Computed values

vertical PtS2/MoSTe heterostructure of monolayers / r2SCAN+rVV10 / adhesion energy: 16.5 meV/Å^2 / vertical distance between the layers: 3.62 Å / potential step due to the interface dipole: 0.218 eV
vertical GeBi2Te4/PtS2 heterostructure of monolayers / r2SCAN+rVV10 / adhesion energy: 14.85 meV/Å^2 / vertical distance between the layers: 3.441 Å / potential step due to the interface dipole: -0.173 eV
Mo0.5W0.5Te2 on InSe / r2SCAN+rVV10 / adhesion energy: 14.2 meV/Å^2 / vertical distance between the layers: 3.66 Å / potential step due to the interface dipole: -0.0720 eV
vertical Mo0.75W0.25Te2/MoSeS heterostructure of monolayers / r2SCAN+rVV10 / adhesion energy: 17.64 meV/Å^2 / vertical distance between the layers: 3.61 Å / potential step due to the interface dipole: -0.153 eV
vertical HfNCl/WS2 heterostructure of monolayers / r2SCAN+rVV10 / adhesion energy: 15.3 meV/Å^2 / vertical distance between the layers: 3.38 Å / potential step due to the interface dipole: -0.0797 eV
vertical BiOBr/In2Se3-tet heterostructure of monolayers / r2SCAN+rVV10 / adhesion energy: 11.12 meV/Å^2 / vertical distance between the layers: 3.481 Å
vertical MoTe2/MoSe2 heterostructure of monolayers / r2SCAN+rVV10 / adhesion energy: 17.3 meV/Å^2 / vertical distance between the layers: 3.70 Å / potential step due to the interface dipole: -0.0872 eV
vertical WTeS/Mo0.75W0.25Te2 heterostructure of monolayers / r2SCAN+rVV10 / adhesion energy: 17.8 meV/Å^2 / vertical distance between the layers: 3.60 Å / potential step due to the interface dipole: 0.129 eV
vertical SnS/PtTe2 heterostructure of monolayers / r2SCAN+rVV10 / adhesion energy: 20.40 meV/Å^2 / vertical distance between the layers: 3.388 Å / potential step due to the interface dipole: -0.133 eV
vertical GaS/GeH heterostructure of monolayers / r2SCAN+rVV10 / adhesion energy: 8.31 meV/Å^2 / vertical distance between the layers: 2.745 Å / potential step due to the interface dipole: -0.027 eV
vertical Sb2Te2Se/PtSe2 heterostructure of monolayers / r2SCAN+rVV10 / adhesion energy: 15.46 meV/Å^2 / vertical distance between the layers: 3.457 Å / potential step due to the interface dipole: -0.124 eV
vertical PtTeSe/GaSe heterostructure of monolayers / r2SCAN+rVV10 / adhesion energy: 13.23 meV/Å^2 / vertical distance between the layers: 3.488 Å / potential step due to the interface dipole: 0.134 eV
MgAl2S4 on Sb2Te3 / r2SCAN+rVV10 / adhesion energy: 12.80 meV/Å^2 / vertical distance between the layers: 3.675 Å / potential step due to the interface dipole: -0.083 eV
vertical HfSeS/MoS2 heterostructure of monolayers / r2SCAN+rVV10 / adhesion energy: 15.6 meV/Å^2 / vertical distance between the layers: 3.37 Å / potential step due to the interface dipole: 0.00660 eV
vertical SbI3/MoSi2N4 heterostructure of monolayers / r2SCAN+rVV10 / adhesion energy: 13.79 meV/Å^2 / vertical distance between the layers: 3.535 Å / potential step due to the interface dipole: 0.066 eV
vertical Mo0.5W0.5Se2/HfS2 heterostructure of monolayers / r2SCAN+rVV10 / adhesion energy: 15.6 meV/Å^2 / vertical distance between the layers: 3.43 Å / potential step due to the interface dipole: -0.0499 eV
vertical WTe2/PtTeS heterostructure of monolayers / r2SCAN+rVV10 (remark: unreliable, as it has next to no gap) / adhesion energy: 17.4 meV/Å^2 / vertical distance between the layers: 3.46 Å / potential step due to the interface dipole: -0.539 eV
HfSSe on Mo0.75W0.25Te2 / r2SCAN+rVV10 / adhesion energy: 15.7 meV/Å^2 / vertical distance between the layers: 3.67 Å / potential step due to the interface dipole: 0.138 eV
vertical MoSe2/PtSe2 heterostructure of monolayers / r2SCAN+rVV10 / adhesion energy: 15.98 meV/Å^2 / vertical distance between the layers: 3.498 Å / potential step due to the interface dipole: -0.058 eV
ZrSe2 on Mo0.5W0.5S2 / r2SCAN+rVV10 / adhesion energy: 15.6 meV/Å^2 / vertical distance between the layers: 3.42 Å / potential step due to the interface dipole: 0.0347 eV
vertical WSeS/WS2 heterostructure of monolayers / r2SCAN+rVV10 / adhesion energy: 17.81 meV/Å^2 / vertical distance between the layers: 3.409 Å / potential step due to the interface dipole: 0.008 eV
vertical MoTe2/MgPSe3 heterostructure of monolayers / r2SCAN+rVV10 / adhesion energy: 14.22 meV/Å^2 / vertical distance between the layers: 3.786 Å / potential step due to the interface dipole: 0.052 eV
WSi2N4 on SnS2 / r2SCAN+rVV10 / adhesion energy: 16.2 meV/Å^2 / vertical distance between the layers: 3.38 Å / potential step due to the interface dipole: -0.105 eV